Task: estimate the DFT (r2SCAN) result for SrCuSi3 (I4mm).
Answer: net magnetic moment μ 0.00 Bohr magnetons per atom

Task: estimate the DFT (r2SCAN) result for elpasolite AlLiK2F6.
Answer: high-frequency dielectric constant ε∞ (r2SCAN) 2.03

Task: estimate the DD-r2SCANH with spin-orbit coupling result for InLiGeS4 (No. 74).
Answer: DD-r²SCANH direct–fundamental gap difference Eg,dir − Eg 0.04 eV

Task: estimate the DFT (r2SCAN) result for AcOBr (P4/nmm).
Answer: net magnetic moment μ 0.00 Bohr magnetons per atom